Formula; Space group; Theory; Remark; Result
Sr4GeTe5; I4/mmm; r2SCAN; -; "cell volume 716.0 Å³; number of atoms in the cell 20; volume per atom 35.80 Å³"
orthorhombic MnCuGaAl; Pmmm, No. 47; r2SCAN; -; "volume of the conventional unit cell 53.48 Å³; number of formula units Z 1"
orthorhombic Sr2HgPAs; Cmc2_1, No. 36; SevenNet-0 (machine-learned potential); doubtful: it relaxed to a cell whose proportions differ from the given one's by over 8%; "volume of the conventional unit cell 580.8 Å³; number of atoms in the cell 20; volume per atom 29.04 Å³"
orthorhombic Pt2Ni3; Immm, No. 71; PBEsol; -; unit cell volume (10 atoms) 123.8 Å³